DFT results

## monoclinic intermetallic Ca₅Rh₂Zn₅ [C2/m, no. 12]
DFT (r2SCAN) results
colour parameter L*: 80
CIELAB a*: 0.00
b* value: 3
C* (CIELAB color): 3

## Ba2Pt2In3Sn [Cm]
DFT (r2SCAN) results
colour parameter L*: 75
CIELAB a*: 1
b* value: 3
C* (CIELAB color): 4

## hexagonal intermetallic SrPdSn [P6̄2m, no. 189]
DFT (r2SCAN) results
colour parameter L*: 77
CIELAB a*: -2
b* value: 9
C* (CIELAB color): 9

## AuSn2Se [R-3m]
r2SCAN+rVV10 results
colour parameter L*: 88
CIELAB a*: -2
b* value: 0.00
C* (CIELAB color): 2

## monoclinic intermetallic Pd₂Ag₃Au₂ [C2/m, no. 12]
DFT (r2SCAN) results
colour parameter L*: 80
CIELAB a*: 2
b* value: 5
C* (CIELAB color): 5

## cubic intermetallic Pt₆CuSn [Fm3̄m, no. 225]
DFT (r2SCAN) results
colour parameter L*: 84
CIELAB a*: -1
b* value: 4
C* (CIELAB color): 4

## trigonal SrGa₂H₂ (strontium gallium hydride) [P3̄m1, no. 164]
DFT (r2SCAN) results
colour parameter L*: 70
CIELAB a*: 1
b* value: -1
C* (CIELAB color): 2

## La5GaTe4 [I4/m]
r2SCAN+rVV10 results
colour parameter L*: 60
CIELAB a*: 4
b* value: 11
C* (CIELAB color): 12

## orthorhombic Hf₂InB₂ (hafnium indium boride) [Cmmm, no. 65]
DFT (r2SCAN) results
colour parameter L*: 76
CIELAB a*: -2
b* value: -2
C* (CIELAB color): 3

## Ca4Pd [Ibam]
DFT (r2SCAN) results
colour parameter L*: 88
CIELAB a*: -1
b* value: 15
C* (CIELAB color): 15

## Mg5Ga [P-6m2]
DFT (r2SCAN) results
colour parameter L*: 95
CIELAB a*: -1
b* value: 1
C* (CIELAB color): 1

## BaIr5Si3 [Cmcm]
DFT (r2SCAN) results
colour parameter L*: 76
CIELAB a*: -1
b* value: 3
C* (CIELAB color): 3

## monoclinic Tb₂Mo₃Si₄ (terbium molybdenum silicide) [P2₁/c, no. 14]
DFT (r2SCAN) results
colour parameter L*: 75
CIELAB a*: 0.00
b* value: 1
C* (CIELAB color): 1

## orthorhombic Ni₇Ge₄ (nickel germanide) [Imm2, no. 44]
DFT (r2SCAN) results
colour parameter L*: 75
CIELAB a*: 1
b* value: 10
C* (CIELAB color): 10

## rhombohedral Ca₄LaY₃Se₈ (calcium lanthanum yttrium selenide) [R3̄m, no. 166]
r2SCAN+rVV10 results
colour parameter L*: 35
CIELAB a*: 17
b* value: -4
C* (CIELAB color): 18

## tetragonal intermetallic Ca₂AgAu₂ [P4/mbm, no. 127]
DFT (r2SCAN) results
colour parameter L*: 86
CIELAB a*: -4
b* value: 11
C* (CIELAB color): 12